First-principles data

At the r²SCAN level, body-centered cubic aluminum shows an unscreened free-electron (Drude) plasma energy of 13.56 eV, a lowest plasmon energy of 15.90 eV, a plasmonic quality factor −ε_1/ε_2 at 633 nm of 4.7, an absorptance averaged over the solar spectrum in the opaque limit of 5 %, a visible light transmittance of a 10 nm film of 8 % and a mean imaginary dielectric constant ε₂ due to interband transitions at wavelengths of 800 to 2500 nm of 50. Experiment gives Al (Fm-3m) a plasma energy of 14.98 eV.
According to r²SCAN, Ir2RhY3 in P4/mmm, No. 123 has an unscreened free-electron (Drude) plasma energy of 4.03 eV, a lowest plasmon energy of 11.15 eV, a plasmonic quality factor −ε_1/ε_2 at 633 nm of 0.83, an absorptance averaged over the solar spectrum in the opaque limit of 37 %, a visible light transmittance of a 10 nm film of 47 % and a width of the energy range where the principal components of Re ε differ in sign of 0.00 eV.
According to r²SCAN, Ca2CuAu4Si3 in P-4m2 has an unscreened free-electron (Drude) plasma energy of 4.98 eV, a lowest of the three principal unscreened plasma energies of 4.03 eV, a lowest plasmon energy of 13.22 eV, a plasmonic quality factor −ε_1/ε_2 at 633 nm of 0.40, an absorptance averaged over the solar spectrum in the opaque limit of 39 % and a visible light transmittance of a 10 nm film of 35 %.
According to r²SCAN, Ga2Cu3La3 in Cmcm, No. 63 has an unscreened free-electron (Drude) plasma energy of 2.54 eV, a lowest of the three principal unscreened plasma energies of 2.29 eV, a lowest plasmon energy of 12.50 eV, a plasmonic quality factor −ε_1/ε_2 at 633 nm of 0.27, an absorptance averaged over the solar spectrum in the opaque limit of 39 % and a visible light transmittance of a 10 nm film of 27 %.
According to r²SCAN, Au3Zr4 in I4/mmm, No. 139 has an unscreened free-electron (Drude) plasma energy of 3.75 eV, a lowest of the three principal unscreened plasma energies of 3.12 eV, a lowest plasmon energy of 13.49 eV, an absorptance averaged over the solar spectrum in the opaque limit of 43 %, a visible light transmittance of a 10 nm film of 20 % and a width of the energy range where the principal components of Re ε differ in sign of 0.00 eV.
According to r²SCAN, AlAgPdMg in F-43m, No. 216 has an unscreened free-electron (Drude) plasma energy of 8.23 eV, a lowest plasmon energy of 2.36 eV, a spectral width of the transmission window above the plasmon of 0.00 eV, a plasmonic quality factor −ε_1/ε_2 at 633 nm of 4.0, an absorptance averaged over the solar spectrum in the opaque limit of 23 % and a visible light transmittance of a 10 nm film of 68 %.
According to r²SCAN, Pd6LaCa5 in Cmmm, No. 65 has an unscreened free-electron (Drude) plasma energy of 3.78 eV, a lowest plasmon energy of 9.79 eV, a plasmonic quality factor −ε_1/ε_2 at 633 nm of 0.91, an absorptance averaged over the solar spectrum in the opaque limit of 36 %, a visible light transmittance of a 10 nm film of 43 % and a width of the energy range where the principal components of Re ε differ in sign of 0.00 eV.
According to r²SCAN, La4Ni2Ag in Cmcm has an unscreened free-electron (Drude) plasma energy of 2.44 eV, a lowest of the three principal unscreened plasma energies of 1.97 eV, a lowest plasmon energy of 11.20 eV, a plasmonic quality factor −ε_1/ε_2 at 633 nm of 0.41, an absorptance averaged over the solar spectrum in the opaque limit of 37 % and a visible light transmittance of a 10 nm film of 33 %.
According to r²SCAN, Zn4Ag8Sc in I4/mmm, No. 139 has an unscreened free-electron (Drude) plasma energy of 5.72 eV, a lowest plasmon energy of 7.39 eV, a plasmonic quality factor −ε_1/ε_2 at 633 nm of 1.0, an absorptance averaged over the solar spectrum in the opaque limit of 25 %, a visible light transmittance of a 10 nm film of 29 % and a width of the energy range where the principal components of Re ε differ in sign of 0.00 eV.
According to r²SCAN, AlCu2Zr2 in Cmmm, No. 65 has an unscreened free-electron (Drude) plasma energy of 4.11 eV, a lowest of the three principal unscreened plasma energies of 3.47 eV, a lowest plasmon energy of 15.03 eV, a plasmonic quality factor −ε_1/ε_2 at 633 nm of 0.15, an absorptance averaged over the solar spectrum in the opaque limit of 40 % and a visible light transmittance of a 10 nm film of 26 %.
At the r²SCAN level, In3CuIr2Mg3 in P-62m, No. 189 shows an unscreened free-electron (Drude) plasma energy of 4.90 eV, a lowest of the three principal unscreened plasma energies of 4.44 eV, a lowest plasmon energy of 13.85 eV, a plasmonic quality factor −ε_1/ε_2 at 633 nm of 0.87, an absorptance averaged over the solar spectrum in the opaque limit of 32 % and a visible light transmittance of a 10 nm film of 31 %.
At the r²SCAN level, InPt2Sc6 in Immm, No. 71 shows an unscreened free-electron (Drude) plasma energy of 1.40 eV, a lowest of the three principal unscreened plasma energies of 1.31 eV, a lowest plasmon energy of 12.69 eV, a plasmonic quality factor −ε_1/ε_2 at 633 nm of 0.20, an absorptance averaged over the solar spectrum in the opaque limit of 45 % and a visible light transmittance of a 10 nm film of 31 %.
At the r2SCAN+rVV10 level, IrY4Te2S in P2/m, No. 10 shows an unscreened free-electron (Drude) plasma energy of 2.82 eV, a lowest of the three principal unscreened plasma energies of 2.52 eV, a lowest plasmon energy of 15.42 eV, an absorptance averaged over the solar spectrum in the opaque limit of 62 %, a visible light transmittance of a 10 nm film of 51 % and a width of the energy range where the principal components of Re ε differ in sign of 0.00 eV.
According to r²SCAN, SnPtPdBa in R3m, No. 160 has an unscreened free-electron (Drude) plasma energy of 5.46 eV, a lowest of the three principal unscreened plasma energies of 1.72 eV, a lowest plasmon energy of 9.93 eV, a plasmonic quality factor −ε_1/ε_2 at 633 nm of 0.23, an absorptance averaged over the solar spectrum in the opaque limit of 42 % and a visible light transmittance of a 10 nm film of 47 %.
According to r²SCAN, Ta8NbW2 in C2/m has an unscreened free-electron (Drude) plasma energy of 5.88 eV, a lowest of the three principal unscreened plasma energies of 5.64 eV, a lowest plasmon energy of 22.80 eV, a plasmonic quality factor −ε_1/ε_2 at 633 nm of 0.08, an absorptance averaged over the solar spectrum in the opaque limit of 34 % and a visible light transmittance of a 10 nm film of 29 %.
According to r²SCAN, Ir2RhCaB2 in Cmmm, No. 65 has an unscreened free-electron (Drude) plasma energy of 4.10 eV, a lowest of the three principal unscreened plasma energies of 3.91 eV, a lowest plasmon energy of 18.11 eV, an absorptance averaged over the solar spectrum in the opaque limit of 51 %, a visible light transmittance of a 10 nm film of 27 % and a width of the energy range where the principal components of Re ε differ in sign of 0.00 eV.
According to r²SCAN, Sr2Rh4ZnSn3 in P-4m2 has an unscreened free-electron (Drude) plasma energy of 3.75 eV, a lowest of the three principal unscreened plasma energies of 3.06 eV, a lowest plasmon energy of 12.39 eV, a plasmonic quality factor −ε_1/ε_2 at 633 nm of 0.36, an absorptance averaged over the solar spectrum in the opaque limit of 39 % and a visible light transmittance of a 10 nm film of 31 %.
At the r²SCAN level, Pd4Sc2LuSi4 in Immm, No. 71 shows an unscreened free-electron (Drude) plasma energy of 3.14 eV, a lowest of the three principal unscreened plasma energies of 2.41 eV, a lowest plasmon energy of 17.10 eV, an absorptance averaged over the solar spectrum in the opaque limit of 51 %, a visible light transmittance of a 10 nm film of 25 % and a width of the energy range where the principal components of Re ε differ in sign of 0.00 eV.
At the r²SCAN level, Zn2Ni in Cmcm, No. 63 shows an unscreened free-electron (Drude) plasma energy of 6.19 eV, a lowest of the three principal unscreened plasma energies of 5.44 eV, a lowest plasmon energy of 13.68 eV, a plasmonic quality factor −ε_1/ε_2 at 633 nm of 0.37, an absorptance averaged over the solar spectrum in the opaque limit of 36 % and a visible light transmittance of a 10 nm film of 34 %.
At the r²SCAN level, Y2Rh3IrGa4 in P-4m2 shows an unscreened free-electron (Drude) plasma energy of 4.21 eV, a lowest of the three principal unscreened plasma energies of 3.39 eV, a lowest plasmon energy of 13.84 eV, a plasmonic quality factor −ε_1/ε_2 at 633 nm of 0.19, an absorptance averaged over the solar spectrum in the opaque limit of 39 % and a visible light transmittance of a 10 nm film of 26 %.
According to r²SCAN, GaPdIrHf in I-4m2, No. 119 has an unscreened free-electron (Drude) plasma energy of 1.82 eV, a lowest of the three principal unscreened plasma energies of 1.67 eV, a lowest plasmon energy of 17.27 eV, an absorptance averaged over the solar spectrum in the opaque limit of 46 %, a visible light transmittance of a 10 nm film of 20 % and a width of the energy range where the principal components of Re ε differ in sign of 0.00 eV.
At the r²SCAN level, Y4SrS5 in C2/m, No. 12 shows an unscreened free-electron (Drude) plasma energy of 4.21 eV, a lowest of the three principal unscreened plasma energies of 3.15 eV, a lowest plasmon energy of 2.73 eV, a spectral width of the transmission window above the plasmon of 1.16 eV, a plasmonic quality factor −ε_1/ε_2 at 633 nm of 2.5 and an absorptance averaged over the solar spectrum in the opaque limit of 31 %.
At the r²SCAN level, Rh2FeNb in P4/mmm, No. 123 shows an unscreened free-electron (Drude) plasma energy of 5.02 eV, a lowest of the three principal unscreened plasma energies of 4.89 eV, a lowest plasmon energy of 9.57 eV, an absorptance averaged over the solar spectrum in the opaque limit of 39 %, a visible light transmittance of a 10 nm film of 8 % and a width of the energy range where the principal components of Re ε differ in sign of 0.00 eV.
At the r²SCAN level, ordered Hf0.5Ti0.5Ni2 in F-43m, No. 216 shows an unscreened free-electron (Drude) plasma energy of 2.84 eV, a lowest plasmon energy of 14.80 eV, a plasmonic quality factor −ε_1/ε_2 at 633 nm of 0.53, an absorptance averaged over the solar spectrum in the opaque limit of 33 %, a visible light transmittance of a 10 nm film of 20 % and a mean imaginary dielectric constant ε₂ due to interband transitions at wavelengths of 800 to 2500 nm of 60.
At the r²SCAN level, Zn2IrMn in I4/mmm, No. 139 shows an unscreened free-electron (Drude) plasma energy of 6.18 eV, a lowest of the three principal unscreened plasma energies of 5.74 eV, a lowest plasmon energy of 15.89 eV, an absorptance averaged over the solar spectrum in the opaque limit of 42 %, a visible light transmittance of a 10 nm film of 21 % and a width of the energy range where the principal components of Re ε differ in sign of 0.00 eV.
According to r²SCAN, Zr2PTe in P63/mmc, No. 194 has an unscreened free-electron (Drude) plasma energy of 4.05 eV, a lowest of the three principal unscreened plasma energies of 3.03 eV, a lowest plasmon energy of 18.40 eV, an absorptance averaged over the solar spectrum in the opaque limit of 49 %, a visible light transmittance of a 10 nm film of 38 % and a width of the energy range where the principal components of Re ε differ in sign of 0.00 eV.
According to r²SCAN, ScFeRh2 in P4/mmm has an unscreened free-electron (Drude) plasma energy of 3.07 eV, a lowest of the three principal unscreened plasma energies of 2.98 eV, a lowest plasmon energy of 10.69 eV, an absorptance averaged over the solar spectrum in the opaque limit of 42 %, a visible light transmittance of a 10 nm film of 21 % and a width of the energy range where the principal components of Re ε differ in sign of 0.00 eV.
At the r²SCAN level, MnWTa4 in P4/mmm, No. 123 shows an unscreened free-electron (Drude) plasma energy of 5.90 eV, a lowest of the three principal unscreened plasma energies of 4.26 eV, a lowest plasmon energy of 22.45 eV, an absorptance averaged over the solar spectrum in the opaque limit of 38 %, a visible light transmittance of a 10 nm film of 16 % and a width of the energy range where the principal components of Re ε differ in sign of 0.00 eV.
According to r²SCAN, La2Ir2Pt2P3 in I-4m2 has an unscreened free-electron (Drude) plasma energy of 2.65 eV, a lowest of the three principal unscreened plasma energies of 1.96 eV, a lowest plasmon energy of 16.31 eV, an absorptance averaged over the solar spectrum in the opaque limit of 54 %, a visible light transmittance of a 10 nm film of 33 % and a width of the energy range where the principal components of Re ε differ in sign of 0.00 eV.
At the r²SCAN level, Ti3Pd2Pt3 in Immm shows an unscreened free-electron (Drude) plasma energy of 3.35 eV, a lowest of the three principal unscreened plasma energies of 1.43 eV, a lowest plasmon energy of 12.23 eV, an absorptance averaged over the solar spectrum in the opaque limit of 46 %, a visible light transmittance of a 10 nm film of 19 % and a width of the energy range where the principal components of Re ε differ in sign of 0.16 eV.
At the r²SCAN level, FeNbB4 in P6/mmm, No. 191 shows an unscreened free-electron (Drude) plasma energy of 3.09 eV, a lowest plasmon energy of 23.48 eV, an absorptance averaged over the solar spectrum in the opaque limit of 42 %, a visible light transmittance of a 10 nm film of 17 % and a mean imaginary dielectric constant ε₂ due to interband transitions at wavelengths of 800 to 2500 nm of 38.
At the r²SCAN level, Zn3RhHf in P21/m, No. 11 shows an unscreened free-electron (Drude) plasma energy of 3.25 eV, a lowest of the three principal unscreened plasma energies of 2.76 eV, a lowest plasmon energy of 14.48 eV, a plasmonic quality factor −ε_1/ε_2 at 633 nm of 0.03, an absorptance averaged over the solar spectrum in the opaque limit of 43 % and a visible light transmittance of a 10 nm film of 21 %.